r²SCAN predicts that KCr₂Si₂O₈ (space group C2/m) has a calculated density of 4.22 g cm⁻³, a decomposition energy ΔEd (compound minus competing phases) of 98 meV per atom, an E_coh per atom of 5.62 eV per atom and an electronic density of states at the Fermi level N(EF) of 0.25 per eV per atom. r²SCAN gives Cs₈Te₃ (space group Pm-3m) a calculated density of 3.22 g cm⁻³, a decomposition energy ΔEd (compound minus competing phases) of 35 meV per atom and an E_coh per atom of 2.10 eV per atom. Experiment gives TlYTe2 (α-NaFeO2 type, R-3m) a density of 6.49 g/cm³ (X-ray density). r²SCAN gives TlYTe₂ (space group I4/mcm) a calculated density of 6.31 g cm⁻³, a decomposition energy ΔEd (compound minus competing phases) of 226 meV per atom and an E_coh per atom of 3.72 eV per atom. GGA-PBEsol predicts that CoGa₃ (space group P4/mmm) has a calculated density of 7.708 g cm⁻³, a mean distance to the closest neighbouring atom of 2.533 angstrom, a lattice parameter a of 2.721 angstrom, a c lattice constant of 7.799 angstrom and an average Ga-site bond length (first coordination sphere) of 2.822 angstrom. Measurements on TaSe2 (α) find a density of 8.6 g/cm³. GGA-PBE predicts that TaSe2 (space group Pnma) has a calculated density of 9.55 g cm⁻³, a decomposition energy ΔEd (compound minus competing phases) of 422 meV per atom, an E_coh per atom of 4.86 eV per atom and an electronic density of states at the Fermi level N(EF) of 0.55 per eV per atom. r²SCAN gives Ti₃CdB₄ (space group R-3m) a calculated density of 5.56 g cm⁻³, an E_coh per atom of 5.83 eV per atom and an electronic density of states at the Fermi level N(EF) of 0.328 per eV per atom. GGA-PBE gives LaCu₂O₄ (space group C2/c) a calculated density of 6.33 g cm⁻³, a decomposition energy ΔEd (compound minus competing phases) of -12 meV per atom, an E_coh per atom of 5.02 eV per atom and an electronic density of states at the Fermi level N(EF) of 0.14 per eV per atom. r²SCAN+rVV10 predicts that ThTiGeO6 (space group Cm) has a calculated density of 6.60 g cm⁻³, a decomposition energy ΔEd (compound minus competing phases) of 52 meV per atom and an E_coh per atom of 6.73 eV per atom.